- orthorhombic PbSe (lead selenide) (space group Cmcm): optB86b-vdW volume of the conventional unit cell 228.6 Å³, number of atoms in the cell 8
- cubic Rb₃TaTe₄ (space group I4̄3m): HSE06 volume of the conventional unit cell 709.4 Å³, number of formula units Z 2, volume per atom 44.34 Å³
- trigonal SrBiAsO₆ (space group P312): LAK volume of the conventional unit cell (9 atoms) 130.3 Å³, volume per atom 14.48 Å³
- tetragonal Ni₄Cu₄Zn (space group I4/mmm): r2SCAN volume of the conventional unit cell (18 atoms) 199.1 Å³
- tetragonal NbCu₂Al (space group P4/mmm): rSCAN volume of the conventional unit cell 55.14 Å³, number of atoms in the cell 4
- trigonal LiSrLaF₆ (space group P3): HSE06 volume of the conventional unit cell (Z = 1) 120.8 Å³, volume per atom 13.42 Å³
- 1T-platinum disulfide: GFN1-xTB (tight binding) (remark: doubtful: it relaxed to a cell whose proportions differ from the given one's by over 8%) volume of the conventional unit cell 48.25 Å³, number of atoms in the cell 3
- tetragonal Al₄PAs₂Sb (space group I4̄): HSE06 volume of the conventional unit cell 379.8 Å³, number of formula units Z 2
- Pb5Mg2Se2Te5 (space group R3m): r2SCAN volume of the conventional unit cell (hexagonal axes) 1293 Å³, number of formula units Z 3
- cubic BaTiO3 (space group Pm-3m): PW91 volume of the conventional unit cell 64.85 Å³, number of atoms in the cell 5
- orthorhombic AlOBr (aluminum oxybromide) (space group Pca2₁): rev-vdW-DF2 volume of the conventional unit cell 243.6 Å³, number of atoms in the cell 12, volume per atom 20.30 Å³
- alpha-lead tin fluoride: r2SCAN volume of the conventional unit cell 195.1 Å³, number of atoms in the cell 12
- CdSe (space group P63/mmc): PBE volume of the conventional unit cell 95.76 Å³, number of atoms in the cell 4, volume per atom 23.94 Å³
- triclinic PbHf₇O₁₆ (space group P1): r2SCAN volume of the conventional unit cell 271.9 Å³, number of formula units Z 1
- RbPF6 (space group R-3): r2SCAN (remark: doubtful: two programs disagree under PBEsol) volume of the conventional unit cell (hexagonal axes) 340.2 Å³, number of formula units Z 3, volume per atom 14.17 Å³
- tetragonal YBiO₂I₂ (space group P4mm): MACE-MPA-0+D3(BJ) (machine-learned potential) volume of the conventional unit cell 143.9 Å³, number of atoms in the cell 6